Computed values

Ba3FeWN5 (Pnma) by r²SCAN => maximum magnetic moment on an individual atom 1.87 μB, magnetization 0.00 T, energy advantage of parallel spin alignment over the best alternative arrangement -8 meV per magnetic atom
Mn3Ni9Ga4 (P4/mmm) by r²SCAN => average Mn Bader charge 0.64 e, average Ni Bader charge -0.32 e, average Ga Bader charge 0.23 e